NpPd₂Au₃ [Imm2] was studied in r²SCAN, where its ωp equals 2.95 eV, its rms band velocity at the Fermi level equals 5.71 ×10⁵ m/s, its ρλ equals 33.0 ×10⁻¹⁶ Ω m², its plasma frequency along the direction where it is lowest equals 2.54 eV, its ωp,max equals 3.31 eV and its resistivity–mean free path product along the best axis equals 27.1 ×10⁻¹⁶ Ω m².
Ca2ScOsO6 [P21/c] was studied in r²SCAN, where its average QTAIM charge of Ca equals 1.60 e, its average QTAIM charge of Sc equals 2.08 e, its average QTAIM charge of Os equals 2.34 e and its average QTAIM charge of O equals -1.27 e.
Within r²SCAN, Al₄GeO₈ [C2/m] (600 K) is found to have a phonon thermal conductivity along the a axis of 7.5 W m⁻¹ K⁻¹, a b-axis lattice thermal conductivity of 19 W m⁻¹ K⁻¹ and a LTC along the c-axis of 9.0 W m⁻¹ K⁻¹.
Nb₂CP₂ [C2/m] was studied in rVV10, where its bulk modulus B0 equals 169 GPa.